Simulation summary

At the r²SCAN+rVV10 level, RbAg3ZrSe4 (space group P-43m) shows a Vzz(Rb) of 0.00 ×10²¹ V/m², a Vzz(Ag) of -3.71 ×10²¹ V/m², an Ag-site field-gradient asymmetry parameter of 0.00, a Vzz(Zr) of 0.00 ×10²¹ V/m², a Vzz(Se) of -13.1 ×10²¹ V/m² and a Se-site field-gradient asymmetry parameter of 0.00.
According to r²SCAN+rVV10 with HSE06 band edges, P4mm PbTiO3(210) on P212121 BeO2H2(011) has a ΔEv (film relative to the substrate) of 1.68 eV and a ΔEc (film relative to the substrate) of -3.07 eV.
At the r²SCAN level, BaMg2Ga2N4 (space group Cm) shows a K/G of 1.57, a longitudinal speed of sound of 6.72 km/s, a transverse speed of sound of 3.94 km/s, a mean sound velocity vm of 4.37 km/s, a characteristic Debye temperature Θ of 549 K and a κ_min of 1.4 W m⁻¹ K⁻¹.
According to G0W0 with spin-orbit coupling, Sr3Sn2O7 (space group Cmcm) has a theoretical VBM–CBM gap of 4.70 eV.
According to r²SCAN+rVV10, Cu2BeGeSe4 (space group I-42m) has a cell volume per atom of 20.0 Å3/atom.
At the r²SCAN level, Ta at infinite dilution in NbVP (space group Pnma) (remark: it replaces Nb) shows a ΔH_soln (at solute saturation) of -0.01 eV and a solute-induced volume change of -0.5 Å³ per solute atom.
At the r²SCAN level, La12ZnSi5 (space group Immm) shows a ρλ along the worst axis of 48.6 ×10⁻¹⁶ Ω m².
At the r²SCAN level, LaNiCu2Al4 (space group R-3m) shows a ρλ along the worst axis of 32.1 ×10⁻¹⁶ Ω m².
At the r²SCAN level, Ca2GeSiN4 (space group I-4) shows a static εr of 14.6.
At the r²SCAN level, Sr3Ag3Ga8 (space group Immm) shows a bare conduction-electron plasma energy Ep of 3.90 eV, a smallest principal value of unscreened ħω_p of 3.55 eV, a ħω of the lowest plasmon of 12.07 eV, a −ε1/ε2 at 633 nm of 0.12, a fraction of incident sunlight absorbed by an opaque specimen of 40 % and a light transmittance τv of a 10 nm layer of 19 %.
According to r²SCAN+rVV10, recoil-free γ-ray resonance absorption by neptunium-237 in BaNpSe3 (space group Pnma) has a δ(Np) relative to NpAl2 of 1 mm/s.
According to r²SCAN with HSE06 band edges, a Zn-on-Ti antisite in ZnTi(BO3)2 (space group P21/c) (in the growth that favours it most) (remark: further charges may be stable) has a formation energy with the Fermi level at midgap of 1.96 eV.
At the r²SCAN level, LaRh2Bi2 (space group P4/nmm) shows a fractional change in magnetic moment per fractional change in volume of 2.04 and a bulk modulus −V(∂P/∂V) of 104 GPa.
According to r²SCAN+U, schafarzikite-type NiSb2O4 (at 300 K) has an ω at 50% κph accumulation of 46 1/cm and an ω at 90% κph accumulation of 231 1/cm.
At the r²SCAN level, substitutional Ga on the Al site paired with a native N interstitial in AlN shows a (+3/+2) defect level above the top of the valence band of -0.35 eV, a (+2/+1) defect level above the top of the valence band of 0.12 eV, a (+1/0) defect level above the top of the valence band of 1.76 eV, a (0/-1) defect level above the top of the valence band of 2.12 eV and a (-1/-3) defect level above the top of the valence band of 4.37 eV.
At the HSE06 with r²SCAN's spin-orbit shift level, the PtSSe/Mo0.75W0.25S2 vdW heterojunction shows a theoretical band gap Eg of the bottom layer of 2.06 eV and a theoretical band gap Eg of the top layer of 2.11 eV.